Crystal  Space group  Theory  Saturation magnetization [T]  Spin polarization P at the Fermi energy [%]
monoclinic Tl3Np2VSe6  C2/m, No. 12  r2SCAN+rVV10  0.35  100